HSE06 with spin-orbit coupling gives O6TeThZn [P-31c] a HSE06 VBM valley splitting of 0.000 meV.